Computed values

At the Boltzmann equation in the hybrid HSE06 level, Mn2CrSbO6 (P21/c) (remark: without scattering by spins) shows a highest-to-lowest directional ratio of lattice thermal conductivity κl at 300 K obtained by solving the BTE with HSE06 of 1.19, a κL along the lowest-κL direction (HSE06, 300 K) of 4.24 W/m·K and a mean phonon thermal conductivity at 300 K from Boltzmann transport with the HSE06 hybrid functional of 4.61 W/m·K.